Calculated properties

Ga₂Pd₄YLa (space group P6̄m2)
functional: r2SCAN
volume: 20 Å³ per atom

Ag₃Gd₃Si₂Ge (space group P6̄2m)
functional: PBEsol
volume: 20 Å³ per atom

ZrEuRbF₇ (space group Cmcm)
functional: r2SCAN
volume: 18 Å³ per atom

ordered In₀.₂₅Ga₀.₇₅Sb₀.₅As₀.₅ (space group R3m)
functional: r²SCAN+SOC
volume: 27 Å³ per atom